Computed values

compound, symmetry, method, remark, result
La2 Pt3 Si1, No. 25, anisotropic Eliashberg theory in PBEsol, -, Tc (aniso. Eliashberg) 2.1 K
rosenhahnite (Ca3Si3O8(OH)2), -, DFT-r2SCAN, -, dNN(H–O) 0.98 Å; dNN(Si–O) 1.59 Å; dNN(Ca–O) 2.28 Å
F8 Fr2 Pb1, No. 12, r²SCAN shifted to the HSE06 gap, -, refractive index in the long-wavelength limit 1.37; electronic dielectric constant 1.88; RI at 589 nm 1.38; optical anisotropy Δn in the long-wavelength limit 0.034; optical birefringence at 589 nm 0.035; reciprocal dispersive power 64
Cr1 Mn2 Rh1, No. 123, DFT-r2SCAN, -, ratio of absorption cross-section to particle volume for a small sphere suspended in water at wavelengths of 400 to 700 nm 12 μm²/μm³; ratio of absorption cross-section to particle volume for a small sphere suspended in water at wavelengths of 700 to 1350 nm 4.9 μm²/μm³
M'-fergusonite EuTaO4, -, DFT-r2SCAN, -, specific isochoric heat capacity cv at T = 298 K 0.290 J/(g K)
Gd2O2IBr, P4mm, r²SCAN+rVV10, -, main component Vzz of the EFG tensor at O 0.62 ×10²¹ V/m²; η of the EFG at O 0.81; absolute value of the nuclear quadrupole coupling constant of oxygen 0.385 MHz; position of the highest-frequency peak in the oxygen NQR spectrum 0.105 MHz; main component Vzz of the EFG tensor at I -2.29 ×10²¹ V/m²; η of the EFG at I 0.00
Ga1 Mg6 Pd2, No. 71, DFT-r2SCAN, -, CIELAB lightness L* 91; CIELAB a* 0.00; CIELAB yellow-blue coordinate b* 4; C*ab 4
amorphous As0.4Se0.4Te0.2, -, r²SCAN+rVV10, a learned potential made the glass, specific heat capacity in the harmonic approximation at 500 K 0.282 J/(g K); specific heat capacity in the harmonic approximation at 600 K 0.283 J/(g K)